Computed values

DFT (r2SCAN) predicts that Ba$_{2}$ZnO$_{3}$ (C2/c) has a volume of the conventional unit cell (Z = 8) of 835.7 Å³ and a volume per atom of 17.41 Å³.

PET-OMat-S (machine-learned potential) gives antiperovskite Co$_{3}$InN a volume of the conventional unit cell of 57.14 Å³ and a number of formula units Z of 1.

DFT (r2SCAN) gives thallium bismuth telluride (R$\bar{3}$m) a volume of the conventional unit cell (hexagonal axes, 12 atoms) of 428.2 Å³.

DFT (r2SCAN) predicts that double perovskite LiSr$_{2}$OsO$_{6}$ has a volume of the conventional unit cell (Z = 2) of 241.2 Å³.

BEEF-vdW predicts that Mg$_{2}$CdHgTe$_{4}$ (I$\bar{4}$) has a volume of the conventional unit cell of 580.2 Å³ and a number of formula units Z of 2.

PET-MAD-S 1.6 (machine-learned potential) predicts that Mg2TiSiN4 (Pmn21) has a volume of the conventional unit cell (16 atoms) of 184.0 Å³.

PET-MAD-S 1.6 (machine-learned potential) predicts that BaHBr$_{2}$ (P2/m) has a volume of the conventional unit cell of 232.0 Å³, a number of atoms in the cell of 8 and a volume per atom of 28.99 Å³.

DFT (r2SCAN) predicts that KCoO (I4/mmm) has a volume of the conventional unit cell (24 atoms) of 471.8 Å³.

DFT (PBEsol) gives SrCd$_{2}$As$_{2}$ (P$\bar{3}$m1) a volume of the conventional unit cell (Z = 1) of 125.7 Å³.

r²SCAN+rVV10 predicts that ZnGeS2 (P-3m1, trigonal) has a volume of the conventional unit cell of 165.8 Å³ and a number of formula units Z of 2.

DFT (PBE) predicts that Ge$_{5}$STe$_{4}$ (I4/mmm) has a volume of the conventional unit cell of 519.1 Å³, a number of atoms in the cell of 20 and a volume per atom of 25.95 Å³.

HSE06+D3 predicts that SmSbS$_{3}$ (Pnma) has a volume of the conventional unit cell of 427.6 Å³, a number of atoms in the cell of 20 and a volume per atom of 21.38 Å³.

r²SCAN+rVV10 predicts that NaScPBr$_{7}$ (P$\bar{1}$) has a volume of the conventional unit cell (Z = 2) of 614.2 Å³ and a volume per atom of 30.71 Å³.

DFT (r2SCAN) predicts that Sr$_{2}$Cu$_{3}$Si (Pmm2) has a volume of the conventional unit cell (6 atoms) of 135.2 Å³.

r²SCAN+D3(BJ)-ATM gives SrYO (C2/m) a volume of the conventional unit cell of 782.9 Å³, a number of atoms in the cell of 24 and a volume per atom of 32.62 Å³.

DFT (r2SCAN) predicts that Mn$_{3}$PN$_{4}$ (P$\bar{4}$3m) has a volume of the conventional unit cell (Z = 1) of 86.80 Å³.

DFT (PBEsol) gives KMgAgTe2 (I-4m2) a volume of the conventional unit cell of 297.4 Å³ and a number of atoms in the cell of 10.

MACE-MPA-0 (machine-learned potential) gives Bi2OTe2 (P4/nmm) a volume of the conventional unit cell of 296.1 Å³ and a number of atoms in the cell of 10.

SevenNet-l3i5 (machine-learned potential) gives Rb$_{2}$Pd$_{3}$Se$_{4}$ (Fmmm) a volume of the conventional unit cell of 1044 Å³ and a number of atoms in the cell of 36.

rev-vdW-DF2 predicts that Sn$_{2}$WMoSe$_{8}$ (Imm2) has a volume of the conventional unit cell of 552.6 Å³, a number of formula units Z of 2 and a volume per atom of 23.02 Å³.

DFT (r2SCAN) predicts that Ti$_{2}$Ni$_{2}$In (P4/mbm) has a volume of the conventional unit cell (Z = 2) of 147.3 Å³.

DFT (r2SCAN) predicts that La$_{2}$Th$_{3}$P$_{5}$ (I4/mmm) has a volume of the conventional unit cell of 522.6 Å³, a number of formula units Z of 2 and a volume per atom of 26.13 Å³.

DFT (r2SCAN) gives FeRu3Pt8 (C2/m) (remark: not the ground state; doubtful) a volume of the conventional unit cell (Z = 2) of 351.7 Å³ and a volume per atom of 14.66 Å³.

hybrid DFT (HSE06) gives Mg$_{2}$NiAg$_{3}$ (R$\bar{3}$m) a volume of the conventional unit cell (hexagonal axes) of 322.7 Å³ and a number of formula units Z of 3.